[PET-MAD (a learned potential that was trained on r2SCAN), at its own relaxed structure and not DFT's] cubic TiBr4: unit cell volume = 1498 Å³, number of formula units Z = 8
[revPBE0+SOC] NaSc2BiO6 (R3): unit cell volume (hexagonal axes) = 386.6 Å³, number of atoms in the cell = 30, volume per atom = 12.89 Å³
[r2SCAN+rVV10] Ag6SnSb (P-6m2): unit cell volume (Z = 1) = 150.6 Å³
[r2SCAN] In5P3Te3 (Pmm2): unit cell volume = 334.5 Å³, number of atoms in the cell = 11
[HSE06] AlGa3NPAs2 (Cm): unit cell volume (16 atoms) = 298.8 Å³
[r2SCAN+rVV10] NaCa(BF4)(SO4) (I-4m2): unit cell volume = 280.3 Å³, number of atoms in the cell = 24
[r2SCAN] LiNb3O8 (Cm): unit cell volume (Z = 2) = 319.7 Å³
[r2SCAN] TcP2O7 (I-42d): unit cell volume (40 atoms) = 494.8 Å³, volume per atom = 12.37 Å³